Simulation summary

According to a dielectric-dependent hybrid + SOC, β-In0.25Ga1.75O3/β-Al0.75In0.25GaO3 on β-Al0.75In0.25GaO3(010) has an electron barrier from the first layer into the second of 0.737 eV, a calculated first layer's gap of 4.841 eV and a calculated second layer's gap of 5.548 eV. At the HSE06 + SOC level, the junction between In<sub>0.875</sub>Ga<sub>0.125</sub>As<sub>0.625</sub>P<sub>0.375</sub> and InP grown on InP(001) shows an electron barrier from the first layer into the second of 0.296 eV, a hole barrier from the first layer into the second of 0.359 eV, a calculated first layer's gap of 0.729 eV and a calculated second layer's gap of 1.384 eV. According to HSE06 + SOC, the junction between Si and Si<sub>0.46875</sub>Ge<sub>0.53125</sub> grown on Si(001) has an electron barrier from the first layer into the second of 0.186 eV, a hole barrier from the first layer into the second of -0.550 eV, a calculated first layer's gap of 1.123 eV and a calculated second layer's gap of 0.758 eV. According to HSE06 + SOC, the junction between InAs<sub>0.6875</sub>Sb<sub>0.3125</sub> and Al<sub>0.5625</sub>Ga<sub>0.4375</sub>Sb grown on InAs<sub>0.6875</sub>Sb<sub>0.3125</sub>(001) has an electron barrier from the first layer into the second of 1.207 eV and a calculated second layer's gap of 1.117 eV.